In₅Co₂La [#71] was studied in r2SCAN, where its AFM ordering temperature (T_N) equals 136 K, its magnetic transition temperature from mean-field theory (MFT) equals 199 K and its magnon energy bandwidth equals 161 meV.
Within r2SCAN, GaInIr₂Fe₂Ti₂ [#115] is found to have an AFM ordering temperature (T_N) of 592 K, a magnetic transition temperature from mean-field theory (MFT) of 716 K, a Weiss temperature of -359 K, a magnon energy bandwidth of 255 meV and a maximum spin-wave velocity of 69 km s⁻¹.
Within r2SCAN+U, CoPdPt2O6 [Cmmm] is found to have an AFM ordering temperature (T_N) of 11 K, a magnetic transition temperature from mean-field theory (MFT) of 15 K, a Weiss temperature of -12 K, a magnon energy bandwidth of 3.3 meV, a maximum spin-wave velocity of 1.4 km s⁻¹ and a spin-wave velocity along the slowest direction of 0.69 km s⁻¹.
WFeCa₂O₆ [#2] was studied in r2SCAN+U, where its AFM ordering temperature (T_N) equals 20 K, its magnetic transition temperature from mean-field theory (MFT) equals 25 K, its Weiss temperature equals -34 K, its magnon energy bandwidth equals 3.8 meV, its maximum spin-wave velocity equals 2.6 km s⁻¹ and its spin-wave velocity along the slowest direction equals 2.0 km s⁻¹.